DFT results

We ran HSE on Ni2 Pt2 Si3 Ti1 in P2 (remark: doubtful: it includes the strain energy of another functional's geometry) and found that its energy relative to the composition-weighted average of Ni4TiSi3 and Pt4TiSi3 in their Cmm2 forms is 26.57 meV/atom.